DFT results

* MgAlInTe4 in No. 40: MS2 (remark: doubtful: it includes the strain energy of another functional's geometry) energy relative to the composition-weighted average of MgAl2Te4 and MgIn2Te4 in their Ama2 forms 5.686 meV/atom